DFT results

[DFT-r2SCAN] Nb₃SiC in Cmcm: heat of formation = -0.7 eV atom⁻¹
[r2SCAN+U] V₂Rb₃Br₇ in Cmmm: heat of formation = -1.6 eV atom⁻¹
[r2SCAN+rVV10] BeSbF5 in P1: heat of formation = -2.9 eV atom⁻¹
[r2SCAN+rVV10] TaRb₃Te₄ in I4̄3m: heat of formation = -0.9 eV atom⁻¹
[DFT-r2SCAN] Pb₃Lu in Pm3̄m: heat of formation = -0.2 eV atom⁻¹
[DFT-r2SCAN] K2Cu2ThS4 in C2/m: heat of formation = -1.4 eV atom⁻¹
[r2SCAN+rVV10] Ba3Os2O7 in I4/mmm: heat of formation = -2.2 eV atom⁻¹
[WC] PtCu2Al in Fm-3m: heat of formation = -0.4 eV atom⁻¹
[DFT-r2SCAN] Li2GeWO6 in R3: heat of formation = -2.2 eV atom⁻¹
[DFT-PBEsol] GeSiC2 in P-4m2: heat of formation = 0.1 eV atom⁻¹
[DFT-PBE] PtMgLi₂ in Fm3̄m: heat of formation = -0.5 eV atom⁻¹
[DFT-PBEsol] AuCaAs in F4̄3m: heat of formation = -0.7 eV atom⁻¹
[DFT-r2SCAN] hcp Zn in P63/mmc: heat of formation = 0.0 eV atom⁻¹
[r2SCAN+U] Mn₂La₃As₂F₇ in C2/m: heat of formation = -3.2 eV atom⁻¹
[r2SCAN+rVV10] GeBrF₇ in Amm2: heat of formation = -1.8 eV atom⁻¹
[r2SCAN+rVV10] HgPt2Se3 in R-3m: heat of formation = -0.4 eV atom⁻¹
[DFT-r2SCAN] CoBaNaH₆ in P6₃mc: heat of formation = -0.4 eV atom⁻¹
[DFT-r2SCAN] RuMo₂B₂ in Pnnm: heat of formation = -0.4 eV atom⁻¹
[DFT-r2SCAN] Li4ScTeBr5 in C2/m: heat of formation = -1.7 eV atom⁻¹
[MACE-MPA-0 (machine-learned potential)] AgNaO in P4/nmm, SL with (m, n) = (1, 1): heat of formation = -0.7 eV atom⁻¹
[DFT-r2SCAN] CsZnPO4 in Pnma: heat of formation = -2.3 eV atom⁻¹
[DFT-r2SCAN] Na2CuTaSe4 in P-42m: heat of formation = -1.0 eV atom⁻¹
[rVV10] AuSb₂GaTe₅ in P3̄m1, ordered P3̄m1 structure with 0% unlike-atom pairs: heat of formation = -0.1 eV atom⁻¹
[r2SCAN+rVV10] V₃Te₄ in C2/m, spin polarization neglected: heat of formation = -0.3 eV atom⁻¹